With r²SCAN, we obtain for LuNi3B2 in P6/mmm a theoretical density of 9.63 g/cm^3, a cohesive energy of 5.61 eV per atom and a DOS at EF of 0.62 per eV per atom.

With GGA-PBEsol, we obtain for Ta₂NbCN₂ in #187 a room-temperature resistivity of 20 μΩ cm.

With r²SCAN, we obtain for BaPtSi in #198 a theoretical density of 8.04 g/cm^3, a cohesive energy of 5.21 eV per atom and a DOS at EF of 0.21 per eV per atom.

With r2SCAN, of the electrons alone, at long wavelengths, we obtain for CaZrN₂ in #166 a refractive index of 2.930 and a linear birefringence of 0.309.

With HSE06 with spin-orbit coupling, we obtain for SrCaZnBiAs in #36 a fraction of the CBM spin texture along a single axis (HSE06) of 100 %, a CBM spin splitting (HSE06) of 105 meV, an Eg (HSE06+SOC) of 0.19 eV, a proportion of spin along one axis at the top of the valence band (HSE06 functional) of 99 %, a VB-edge spin splitting Δv from HSE06 of 76 meV and a Rashba spin-orbit coupling parameter at the bottom of the conduction band in HSE06 of 2.31 eV Å.

Calculations on La₂Mn₂O₃S₂ in #139 (start: HSE06) with spin-polarised G₀W₀@HSE06 (with PBEsol+U's spin-orbit coupling added) yield a QP band gap Eg (G0W0/HSE06, with SOC) of 3.26 eV, an energy separation between spin-up and spin-down conduction band minima from one-shot GW on HSE06 with spin-orbit interaction of 0.00 eV and an energy of the lowest unoccupied d state above the CBM (G0W0 on HSE06, with SOC) of 0.00 eV.

With r2SCAN+rVV10, averaged at 300 K, we obtain for CsNiI₃ in #194 an average hole effective mass of 2.29 m0.

Calculations on KSnP in #194 with rSCAN (remark: doubtful: it includes the strain energy of another functional's geometry) yield an E_form of -0.1 eV per atom.